Task: estimate the DFT-HSE06 result for Ca2O4Si (P212121, orthorhombic).
Answer: calculated smallest direct band-gap energy Eg,dir 6.17 eV